First-principles data

compound & space group & method & result \\
\hline
Al2C & P6_3/mmc & LDA & unit cell volume 75.63 Å³; number of atoms in the cell 6; volume per atom 12.61 Å³ \\
Ti3Nb2Ru3 & Cmmm & PBEsol & unit cell volume (16 atoms) 240.5 Å³ \\
Cd2SeTe & Cm & r²SCAN & unit cell volume 511.3 Å³; number of atoms in the cell 16 \\
LuBiTa2Se8 & Cm & PBEsol & unit cell volume (Z = 2) 658.9 Å³ \\
Ti6Ni7Zn16 & Fm-3m & r²SCAN & unit cell volume 1574 Å³; number of atoms in the cell 116; volume per atom 13.57 Å³ \\
TiCuAl3 & P3m1 & r²SCAN+rVV10+SOC & unit cell volume (5 atoms) 81.51 Å³ \\
Ta3NbRu2 & Amm2 & PBEsol & unit cell volume (12 atoms) 194.4 Å³; volume per atom 16.20 Å³ \\
Ga6AsSb5 & C222 & r²SCAN & unit cell volume (24 atoms) 666.5 Å³ \\
Co2Fe5S8 & P-42m & r²SCAN & unit cell volume (15 atoms) 288.3 Å³ \\
GaB5N4As2 & P3m1 & GFN1-xTB (tight binding) & unit cell volume 131.6 Å³; number of formula units Z 1 \\
Co2MnAl & Fm-3m & PBE & unit cell volume (Z = 4) 184.8 Å³ \\
LaBi2O4Cl & P4/mmm & PET-MAD-S 1.6 (machine-learned potential) & unit cell volume (8 atoms) 143.3 Å³ \\
W6PtPd & P4/mmm & PBE & unit cell volume 126.7 Å³; number of atoms in the cell 8 \\
YAg & Pm-3m & PBE0 & unit cell volume 48.38 Å³; number of formula units Z 1 \\
Cd2LaPt & Cmcm & PET-OMat-S (machine-learned potential) & unit cell volume 382.8 Å³; number of atoms in the cell 16 \\
Ba2TaIrO6 & P4/mmm & MACE-MPA-0 (machine-learned potential) & unit cell volume (10 atoms) 140.6 Å³; volume per atom 14.06 Å³ \\